Computed values

Compound & Space group & Case & Theory & Remark & Result \\
\hline
BiMg2O2(PO4) & No. 63 & - & HSE & - & calculated minimum direct band gap 5.08 eV \\
α-quartz silica & No. 154 & N at the O position neighboring N at the O position & HSE & the host may rearrange around N_O–N_O(+3); N_O–N_O(+3) may not be converged; shallow levels aren't counted & most positive stable charge state 3 e \\
CsHg2InBr8 & P-1 & - & r2SCAN+rVV10 & - & ΔE_hull 34 meV atom⁻¹; atomization energy per atom 2.34 eV atom⁻¹; ρ_calc 5.47 g/cm3; heat of formation with spin-orbit effects included -0.944 eV atom⁻¹ \\
amorphous Ti61Ta39 oxide & - & - & r2SCAN+rVV10 & a learned potential made the glass & volumetric mass density 5.712 g/cm3; E 106.527 GPa; average cation coordination number 5.688; mean bond length 1.952 angstrom; energy of formation -3.173 eV atom⁻¹ \\
double perovskite strontium aluminum tantalate & No. 225 & - & r²SCAN & - & electron–LO-phonon coupling constant αe 2.88; Eb (electron polaron) 225 meV; electron polaron mass 1.9 m_e; αh 3.62; hole polaron binding energy 286 meV; polaron-renormalised hole mass 4.1 m_e \\
K2GaSbBr6 & No. 146 & - & r2SCAN+rVV10 & - & valence-band separation Ev1 − Ev2 2.26 eV \\
Ca2(HF)2(AsF6)(HF2)2F & P4322 & - & r²SCAN & - & magnitude of e²qQ/h at the As site 10.9 MHz; highest As NQR frequency 5.91 MHz \\
ScSbO4 & Cmmm & - & LAK & - & atomic volume 12.0 Å³/atom \\
AcAg(SeO4)2 & P-1 & - & r²SCAN & - & ΔHf -1.43 eV atom⁻¹ \\
cubic ScB12(100)/monoclinic AlGa3N4(010) [wurtzite (11-20)] interface & - & - & r2SCAN+rVV10 & this method failed a lab check: work of separation & ideal work of separation 3.16 J/m2 \\
MgBeSe2 & No. 8 & evaluated at temperature T = 600 K & r²SCAN & - & 50% thermal conductivity accumulation frequency 59 cm⁻¹; 90% thermal conductivity accumulation frequency 136 cm⁻¹ \\
La5AcN6 & No. 12 & - & r²SCAN & - & valence-band separation Ev1 − Ev2 0.15 eV \\
SrLa5F17 & Cm & - & r²SCAN & has imaginary modes; without LO-TO splitting & highest optical phonon frequency at Γ 441 cm⁻¹ \\
CaFeInO4 & No. 63 & - & r2SCAN+U & - & ΔHf -2.14 eV atom⁻¹ \\
Cs2LiBi & No. 63 & - & r2SCAN+rVV10 shifted to the HSE06 gap & - & calculated offset of the absorption onset above the band gap 0.34 eV; photon energy at which the direct absorption coefficient reaches 10 μm⁻¹ 2.07 eV; linear absorption coefficient (direct transitions, 589 nm) 13 per μm; limiting efficiency of a 0.5-micrometre-thick solar cell based on the direct absorption spectrum 23.0 % \\
Ba4Bi2O9 & No. 2 & - & r²SCAN & - & ε∞ 4.64; ionic dielectric constant ε_ion 17.1; optical index n 2.15; double refraction 0.048; below-bandgap Fresnel reflectance 0.134; αel 34.4 Å³ per formula unit \\
ScCo2ZnGe2 & No. 164 & - & r²SCAN & - & Sc 3d electron count per atom (filled states) 1.9; EF-referenced center of mass of the occupied Sc 3d partial DOS -2.26 eV; Co 3d electron count per atom (filled states) 8.1; EF-referenced center of mass of the occupied Co 3d partial DOS -1.90 eV; Zn 3d electron count per atom (filled states) 9.9; EF-referenced center of mass of the occupied Zn 3d partial DOS -7.81 eV \\
Ca2Au4Al3 & No. 64 & - & r²SCAN & - & density of states at the Fermi energy 0.36 per eV per atom \\
Sr4Cu2O7 & No. 14 & - & r2SCAN+rVV10 & - & calculated bandgap energy 1.08 eV \\
cubic BP(100)/cubic Bi4Si3O12(100) interface & - & - & r2SCAN+rVV10 with HSE06 band edges & - & hole barrier from BP into Bi4Si3O12 2.06 eV \\
Ge2ON2 & No. 36 & C at the N position & r2SCAN with HSE06 band edges & further charges may be stable & emission linewidth at room temperature for hole capture by the -1 charge state 0.57 eV \\
C16H18Cs2N4O12V2 & No. 2 & - & HSE & - & calculated bandgap energy 2.46 eV \\
C16H12O5S & P-1 & - & r2SCAN+rVV10 & - & conduction-band effective mass 18.00 m_e \\
Cu5ZnAl & Cmcm & - & r²SCAN & - & L* 88; CIELAB a* (+ red, − green) 0.00; CIELAB b* 19; CIE 1976 a,b chroma 19 \\